1. Ba₂ZnAs₂ [C2/c], Au-for-Zn substitution (Au_Zn), 1/6 substitution: HSE (remark: doubtful: the k-mesh, or the interpolation on it, may be too coarse) computed widest gap near the Fermi level 1.069 eV
2. Sr₄Zn₂SbAsBi₂ [Cm]: GGA-PBEsol lowest optical phonon at the zone centre (negative if imaginary) 33.39 cm⁻¹